DFT results

CaF<sub>2</sub>·5H<sub>2</sub>O (P1) | r²SCAN+D3 | volume of the conventional unit cell (Z = 1): 156.8 Å³ | volume per atom: 8.710 Å³
CsIrSe<sub>2</sub> (R-3m) | DFT-PBE | volume of the conventional unit cell (hexagonal axes, Z = 3): 311.6 Å³